Simulation summary

## amorphous MgAl2O4, Ti on Mg's site, mean over sites
hybrid DFT (HSE06) results
remark: this method missed its lab check; a learned potential made the glass; only 2 of 6 sites gave a value
vertical defect level above Ev, charge state +1 to 0: 5.66 eV
unrelaxed charge transition level, energy below E_CBM, +1 → 0 in the +1 geometry: -0.41 eV

## amorphous Sc2O3, C on O's site, mean over sites
hybrid DFT (HSE06) results
remark: this method missed its lab check; a learned potential made the glass
vertical defect level above Ev, charge state +1 to +2: 1.70 eV
unrelaxed charge transition level, energy below E_CBM, +1 → +2 in the +1 geometry: 3.78 eV
vertical defect level above Ev, charge state +1 to 0: 4.47 eV
unrelaxed charge transition level, energy below E_CBM, +1 → 0 in the +1 geometry: 1.02 eV
vertical defect level above Ev, charge state 0 to +1: 1.96 eV
unrelaxed charge transition level, energy below E_CBM, 0 → +1 in the 0 geometry: 3.53 eV

## amorphous HfO2, S on Hf's site, mean over sites
hybrid DFT (HSE06) results
remark: this method missed its lab check; a learned potential made the glass; often inside a band
vertical defect level above Ev, charge state +1 to +2: -0.08 eV
unrelaxed charge transition level, energy below E_CBM, +1 → +2 in the +1 geometry: 5.70 eV

## a-Si–N–O (40 at.% Si, 40 at.% N and 20 at.% O), substitutional Tl on the Si site (Tl_Si), site-to-site average
hybrid DFT (HSE06) results
remark: this method missed its lab check in oxides; a learned potential made the glass
vertical defect level above Ev, charge state 0 to -1: 2.12 eV
unrelaxed charge transition level, energy below E_CBM, 0 → -1 in the 0 geometry: 2.65 eV
vertical defect level above Ev, charge state -2 to -1: 1.76 eV
unrelaxed charge transition level, energy below E_CBM, -2 → -1 in the -2 geometry: 2.95 eV

## a-Al–Si–O (25 at.% Al, 12.5 at.% Si and 62.5 at.% O), substitutional La on the Al site (La_Al), site-to-site average
hybrid DFT (HSE06) results
remark: this method missed its lab check; a learned potential made the glass; HSE06 spreads holes too much in silica; only 1 of 6 sites gave a value
vertical defect level above Ev, charge state -1 to 0: 2.82 eV
unrelaxed charge transition level, energy below E_CBM, -1 → 0 in the -1 geometry: 2.75 eV

## a-Si–O (33.3 at.% Si and 66.7 at.% O), Ca interstitial (Ca_i), site-to-site average
hybrid DFT (HSE06) results
remark: this method missed its lab check; a learned potential made the glass; HSE06 spreads holes too much in silica
vertical defect level above Ev, charge state +2 to +1: 6.31 eV
unrelaxed charge transition level, energy below E_CBM, +2 → +1 in the +2 geometry: 1.18 eV
vertical defect level above Ev, charge state +1 to +2: 3.19 eV
unrelaxed charge transition level, energy below E_CBM, +1 → +2 in the +1 geometry: 4.30 eV
vertical defect level above Ev, charge state +1 to 0: 6.68 eV
unrelaxed charge transition level, energy below E_CBM, +1 → 0 in the +1 geometry: 0.82 eV

## a-Sn–O (33.3 at.% Sn and 66.7 at.% O), substitutional Cu on the Sn site (Cu_Sn), site-to-site average
hybrid DFT (HSE06) results
remark: this method missed its lab check; a learned potential made the glass; only 3 of 6 sites gave a value; often inside a band
vertical defect level above Ev, charge state -3 to -2: 3.00 eV
unrelaxed charge transition level, energy below E_CBM, -3 → -2 in the -3 geometry: -0.72 eV

## a-Nb–O (28.6 at.% Nb and 71.4 at.% O), interstitial O (O_i), site-to-site average
hybrid DFT (HSE06) results
remark: this method missed its lab check; a learned potential made the glass; only 3 of 6 sites gave a value
vertical defect level above Ev, charge state -2 to -1: 0.08 eV
unrelaxed charge transition level, energy below E_CBM, -2 → -1 in the -2 geometry: 4.18 eV

## a-Ta–O (28.6 at.% Ta and 71.4 at.% O), Fe interstitial (Fe_i), site-to-site average
hybrid DFT (HSE06) results
remark: this method missed its lab check; a learned potential made the glass; only 3 of 6 sites gave a value
vertical defect level above Ev, charge state +4 to +3: 2.27 eV
unrelaxed charge transition level, energy below E_CBM, +4 → +3 in the +4 geometry: 2.64 eV
vertical defect level above Ev, charge state 0 to +1: 3.62 eV
unrelaxed charge transition level, energy below E_CBM, 0 → +1 in the 0 geometry: 1.30 eV

## amorphous LaAlO3, C on O's site, mean over sites
hybrid DFT (HSE06) results
remark: this method missed its lab check; a learned potential made the glass
vertical defect level above Ev, charge state -2 to -1: 2.76 eV
unrelaxed charge transition level, energy below E_CBM, -2 → -1 in the -2 geometry: 2.50 eV

## a-Al–O (40 at.% Al and 60 at.% O), interstitial O (O_i), site-to-site average
hybrid DFT (HSE06) results
remark: this method missed its lab check; a learned potential made the glass; only 3 of 6 sites gave a value
vertical defect level above Ev, charge state -2 to -1: 0.37 eV
unrelaxed charge transition level, energy below E_CBM, -2 → -1 in the -2 geometry: 5.05 eV